First-principles data

[rVV10] cubic magnesium silicide: zone-center transverse-optic mode frequency ωTO = 266 cm-1 [measured: zone-centre TO phonon = 271 cm⁻¹ (300 K, dispersive Fourier reflection spectroscopy)]
[LDA] 2H-tungsten diselenide (remark: the highest polar mode's): zone-center transverse-optic mode frequency ωTO = 308 cm-1
[HSE06+D3] chromia (Cr₂O₃) (R-3c) (remark: the highest polar mode's): zone-center transverse-optic mode frequency ωTO = 636 cm-1